{"formula": "C1 Sc3 Se1", "sg": "P21/m, no. 11", "xc": "DFT (r2SCAN)", "energy above hull [meV/atom]": 74, "cohesive energy [eV/atom]": 5.49, "states at Fermi level [per eV per atom]": 0.45, "unenhanced Sommerfeld coefficient [mJ/(mol K²)]": 5.30, "density [g/cm³]": 4.10}
{"formula": "RuSi", "sg": "C2/m", "xc": "PBEsol+DMFT", "electronic heat capacity coefficient γ [mJ/(mol K²)]": 6.058}